Rb5GaAs2 (R-3m, #166); r²SCAN+rVV10; volume of the unit cell (hexagonal axes, Z = 3): 1371 Å³
YSc3S4 (Pm-3m, #221); PET-OMAD-S (machine-learned potential); volume of the unit cell (Z = 1): 143.9 Å³
C15b CaMgNi4; PET-OMat-S (machine-learned potential); volume of the unit cell (24 atoms): 342.6 Å³
CaGdTl2 (P4/mmm, #123); r2SCAN meta-GGA; volume of the unit cell: 112.2 Å³; number of atoms in the cell: 4
PbVO3(OH) (P-1, #2); r²SCAN+rVV10; volume of the unit cell: 191.7 Å³; number of formula units Z: 2
GaIn6P2As5 (R3m, #160); DFT (PBEsol); volume of the unit cell (hexagonal axes): 1116 Å³; number of formula units Z: 3
ScCrSe2S (P-1, #2); r2SCAN meta-GGA; volume of the unit cell (10 atoms): 209.6 Å³
NaCu3O2 (P-3m1, #164); HSE06 hybrid DFT; volume of the unit cell (6 atoms): 99.18 Å³; volume per atom: 16.53 Å³
BeCu2ZrS4 (C2, #5); r2SCAN meta-GGA; volume of the unit cell: 295.3 Å³; number of atoms in the cell: 16; volume per atom: 18.46 Å³
MgCd3Se2Te2 (Cmm2); r2SCAN meta-GGA; volume of the unit cell (16 atoms): 502.3 Å³
Rb2Cu3O4 (I4/mmm, #139); r²SCAN+U+rVV10; volume of the unit cell (Z = 2): 304.2 Å³; volume per atom: 16.90 Å³
Li3MgNi3RuO8 (P2, #3); HSE06 hybrid DFT; volume of the unit cell (Z = 1): 145.4 Å³
Na14Cd3Sb4O20 (P-1, #2); r2SCAN meta-GGA; volume of the unit cell (41 atoms): 505.1 Å³
KTl2Bi (Fm-3m, #225); LAK; volume of the unit cell: 587.0 Å³; number of formula units Z: 4
TaSi3CGe3 (R3m, #160); DFT (PBEsol); volume of the unit cell (hexagonal axes, Z = 3): 446.7 Å³
KNaN (C2/m, #12); r²SCAN+rVV10; volume of the unit cell (12 atoms): 351.5 Å³